r²SCAN+U gives NaCoScCl6 (P-31c) a Nv at 300 K of 8.9e+20 cm⁻³, an E(VB) − E(VB−1) in the spin channel of the valence-band maximum of 0.00 eV and an energy offset to the valence-band maximum of the other spin channel of 0.04 eV.

r²SCAN+rVV10 predicts that RbAgRuCl₆ (#5) has a Nv at 300 K of 1.1e+20 cm⁻³, an E(VB) − E(VB−1) in the spin channel of the valence-band maximum of 0.04 eV and an energy offset to the valence-band maximum of the other spin channel of 0.32 eV.

DFT-r2SCAN gives HgCo(SeCN)4 (I-4) a Nv at 300 K of 3.4e+20 cm⁻³, an E(VB) − E(VB−1) in the spin channel of the valence-band maximum of 0.00 eV and an energy offset to the valence-band maximum of the other spin channel of 0.22 eV.

DFT-r2SCAN predicts that Gd2Ge2O7 (P-1) has a Nv at 300 K of 2.9e+20 cm⁻³, an E(VB) − E(VB−1) in the spin channel of the valence-band maximum of 0.05 eV and an energy offset to the valence-band maximum of the other spin channel of 0.04 eV.

r²SCAN+U+rVV10 predicts that MoH₂Br₆ (#2) has a Nv at 300 K of 5.8e+19 cm⁻³, an E(VB) − E(VB−1) in the spin channel of the valence-band maximum of 0.51 eV and an energy offset to the valence-band maximum of the other spin channel of 0.62 eV.

r²SCAN+rVV10 predicts that (NH₄)₂CuCl₄·2H₂O (#136) has a Nv at 300 K of 2.8e+20 cm⁻³, an E(VB) − E(VB−1) in the spin channel of the valence-band maximum of 0.00 eV and an energy offset to the valence-band maximum of the other spin channel of 0.06 eV.

r²SCAN+rVV10 predicts that RaGdCl5 (C2/c) has a Nv at 300 K of 2.9e+19 cm⁻³, an E(VB) − E(VB−1) in the spin channel of the valence-band maximum of 0.28 eV and an energy offset to the valence-band maximum of the other spin channel of 0.05 eV.

r²SCAN+rVV10 gives K₃TlU₂Se₆ (#12) a Nv at 300 K of 2.3e+20 cm⁻³, an E(VB) − E(VB−1) in the spin channel of the valence-band maximum of 0.02 eV and an energy offset to the valence-band maximum of the other spin channel of 0.19 eV.

DFT-r2SCAN gives NaCoNp₂O₈ (#65) a Nv at 300 K of 1e+21 cm⁻³, an E(VB) − E(VB−1) in the spin channel of the valence-band maximum of 0.05 eV and an energy offset to the valence-band maximum of the other spin channel of 0.40 eV.

r²SCAN+U gives Cs3MoF8 (I-42m) a Nv at 300 K of 1.5e+21 cm⁻³, an E(VB) − E(VB−1) in the spin channel of the valence-band maximum of 1.49 eV and an energy offset to the valence-band maximum of the other spin channel of 1.57 eV.

r²SCAN+U predicts that Co6OF11 (Amm2) has a Nv at 300 K of 3.5e+20 cm⁻³, an E(VB) − E(VB−1) in the spin channel of the valence-band maximum of 0.12 eV and an energy offset to the valence-band maximum of the other spin channel of 0.15 eV.

r²SCAN+U gives Ca₂FeNb₂O₈ (#15) a Nv at 300 K of 6.9e+20 cm⁻³, an E(VB) − E(VB−1) in the spin channel of the valence-band maximum of 0.00 eV and an energy offset to the valence-band maximum of the other spin channel of 1.03 eV.

r²SCAN+U gives BaCaCrF₇ (#13) a Nv at 300 K of 1.4e+21 cm⁻³, an E(VB) − E(VB−1) in the spin channel of the valence-band maximum of 0.00 eV and an energy offset to the valence-band maximum of the other spin channel of 1.70 eV.

r²SCAN+U gives Na₂FeTeO₆ (#146) a Nv at 300 K of 4.1e+20 cm⁻³, an E(VB) − E(VB−1) in the spin channel of the valence-band maximum of 0.93 eV and an energy offset to the valence-band maximum of the other spin channel of 0.94 eV.

DFT-r2SCAN predicts that LiCuUS₃ (#63) has a Nv at 300 K of 4.4e+20 cm⁻³, an E(VB) − E(VB−1) in the spin channel of the valence-band maximum of 0.00 eV and an energy offset to the valence-band maximum of the other spin channel of 0.74 eV.

r²SCAN+rVV10 gives TlPaI₆ (#12) a Nv at 300 K of 5.9e+19 cm⁻³ and an energy offset between the first and second valence bands of 0.03 eV.

r²SCAN+U gives Rb₂U(PO₄)₂ (#147) a Nv at 300 K of 1.2e+21 cm⁻³, an E(VB) − E(VB−1) in the spin channel of the valence-band maximum of 0.18 eV and an energy offset to the valence-band maximum of the other spin channel of 1.99 eV.

r²SCAN+U+rVV10 predicts that Mn(SO₄)₂·2H₂O (#2) has a Nv at 300 K of 5.6e+20 cm⁻³, an E(VB) − E(VB−1) in the spin channel of the valence-band maximum of 0.00 eV and an energy offset to the valence-band maximum of the other spin channel of 0.07 eV.

DFT-r2SCAN gives Yb(OH)3 (R-3) a Nv at 300 K of 3.4e+20 cm⁻³, an E(VB) − E(VB−1) in the spin channel of the valence-band maximum of 0.00 eV and an energy offset to the valence-band maximum of the other spin channel of 0.61 eV.

DFT-r2SCAN gives V₂O₂(CN₂) (#164) a Nv at 300 K of 2.9e+20 cm⁻³, an E(VB) − E(VB−1) in the spin channel of the valence-band maximum of 0.00 eV and an energy offset to the valence-band maximum of the other spin channel of 2.00 eV.

DFT-r2SCAN gives GaV4Te4Se4 (F-43m) a Nv at 300 K of 1.9e+20 cm⁻³, an E(VB) − E(VB−1) in the spin channel of the valence-band maximum of 0.82 eV and an energy offset to the valence-band maximum of the other spin channel of 0.59 eV.

r²SCAN+U gives trigonal weberite Na₂MnCrF₇ a Nv at 300 K of 1.5e+21 cm⁻³, an E(VB) − E(VB−1) in the spin channel of the valence-band maximum of 0.00 eV and an energy offset to the valence-band maximum of the other spin channel of 0.00 eV.

DFT-r2SCAN predicts that BaAg₂CrS₄ (#23) has a Nv at 300 K of 8.3e+18 cm⁻³, an E(VB) − E(VB−1) in the spin channel of the valence-band maximum of 1.42 eV and an energy offset to the valence-band maximum of the other spin channel of 0.01 eV.